First-principles data

Bi2CuIrO8 [No. 65] by HSE06 hybrid DFT => largest absolute integrated magnetization in any Cu atomic sphere 0.72 μ_B, largest absolute integrated magnetization in any Ir atomic sphere 0.61 μ_B
BaAuGa2Si [No. 107] by HSE06 hybrid DFT => electronic DOS in a window of about ±0.2 eV centered on the Fermi energy 0.352 states/eV per atom
zinc-blende InP [No. 216], S-vacancy pair (S_P–V_In) by HSE06 hybrid DFT (remark: S_P–v_In can rearrange into a lower defect) => (0/−) thermodynamic transition level above the valence band edge 0.40 eV, (0/−) thermodynamic transition level below the conduction band edge 0.95 eV, (−/2−) thermodynamic transition level above the valence band edge 0.74 eV, (−/2−) thermodynamic transition level below the conduction band edge 0.61 eV
RbCuZnS2 [No. 67] by HSE06 hybrid DFT => calculated smallest direct band-gap energy Eg,dir 3.42 eV, bandgap calculated with spin–orbit coupling (SOC) 3.35 eV
Ti4ZnC3 [No. 194] by r2SCAN meta-GGA => bulk elastic modulus 171 GPa
SrGa2Te4 [No. 66] by r²SCAN with spin–orbit coupling => valence-band spin splitting 0.00 meV, valence-band spin-splitting constant 0.00 eV Å, magnitude of the conduction-band spin splitting 0.00 meV, linear spin-splitting coefficient of the conduction band 0.00 eV Å
NaCeP4O12 [No. 14] by r²SCAN+U shifted to the HSE06 gap => direct absorption onset at α = 1 μm⁻¹ 6.85 eV, calculated absorption onset energy minus bandgap 2.05 eV, direct absorption onset at α = 10 μm⁻¹ 10.02 eV, optical absorption coefficient for vertical transitions at a wavelength of 589 nm 0.00 per μm, ideal solar cell efficiency for a 0.5 μm thick absorber with direct absorption only 0.0 %
PbGaF5 [No. 15] by r2SCAN meta-GGA => conduction-band effective mass 0.70 m0